Simulation summary

## CsPdCl3 in Ibam
r²SCAN+rVV10 results
magnetic moment: 0.00 μB per formula unit

## Sc4Ru2ZnGa in P4/mmm
r2SCAN results
magnetic moment: 0.00 μB per formula unit